DFT results

| formula | symmetry | method | remark | result |
|---|---|---|---|---|
| LaAu4Ag2 | I4/mmm | PET-OMAD-S (machine-learned potential) | - | conventional cell volume 274.4 Å³; number of formula units Z 2 |
| K3FeO3 | C2/m | PBE | - | unit cell volume 514.9 Å³; number of formula units Z 4 |
| AgAuB4C4 | P2/m | PBE | - | conventional cell volume (10 atoms) 118.0 Å³ |
| Co2Pt3Cu | P4/mmm | PBEsol | - | volume of the unit cell 78.39 Å³; number of formula units Z 1 |
| high-temperature Ru2Ge3 | - | vdW-DF2 | - | cell volume V (20 atoms) 346.4 Å³; volume per atom 17.32 Å³ |
| tellurium | Pmma | PBE+D3(BJ) | doubtful | unit cell volume (4 atoms) 125.9 Å³; volume per atom 31.47 Å³ |
| A15 triniobium germanide | - | HSE06 | - | cell volume (Z = 2) 134.9 Å³; volume per atom 16.87 Å³ |
| Al3PAs2 | Imm2 | MACE-MPA-0+D3(BJ) (machine-learned potential) | - | unit cell volume 262.0 Å³; number of atoms in the cell 12; volume per atom 21.83 Å³ |
| B2 nickel monoaluminide | - | LDA | - | unit cell volume (2 atoms) 22.83 Å³ |
| MgZn2O3 | I-4m2 | rigid-ion Morse (force field) | - | volume of the conventional unit cell (12 atoms) 141.7 Å³ |
| BaCoIrAs2 | I-4m2 | r2SCAN | - | cell volume V (10 atoms) 210.0 Å³ |
| Sc4SnO2Se | P-6m2 | r2SCAN | - | unit cell volume 128.1 Å³; number of formula units Z 1; volume per atom 16.01 Å³ |
| Nb6NiBi2 | P-62m | PBEsol | - | volume of the unit cell (Z = 1) 167.8 Å³; volume per atom 18.64 Å³ |
| HfVTi2O8 | Cmmm | PBEsol | - | unit cell volume 256.1 Å³; number of formula units Z 2 |
| GaSe | C2/m | rVV10 | doubtful: it relaxed to a cell whose proportions differ from the given one's by over 8% | unit-cell volume (Z = 4) 206.2 Å³ |
| ZrGaSi2 | P-1 | r2SCAN | - | unit cell volume (Z = 20) 1379 Å³ |